Calculated properties

Q: What does r2SCAN meta-GGA give for monoclinic MoCrAs4 (#8)?
A: The elastic stiffness constant C11 is 260 GPa, the elastic stiffness constant C12 is 45.4 GPa, the elastic stiffness constant C13 is 47.6 GPa, the elastic stiffness constant C22 is 195 GPa, the elastic stiffness constant C23 is 66.0 GPa and the elastic stiffness constant C33 is 216 GPa.

Task: estimate the r2SCAN meta-GGA result for Ti3Co2 (P4/mmm).
Answer: elastic stiffness constant C11 260 GPa, elastic stiffness constant C12 86.0 GPa, elastic stiffness constant C13 102 GPa, elastic stiffness constant C33 212 GPa, elastic stiffness constant C44 86.3 GPa and elastic stiffness constant C66 75.7 GPa